Computed values

At the r2SCAN level, TiPd2Zn (space group I4/mmm) shows a volume per atom of 14.5 Å3/atom.